DFT results

When monoclinic Sr6RhAu2N in P2_1/c is calculated with r²SCAN, the average volume per atom is 30.0 Å^3/atom.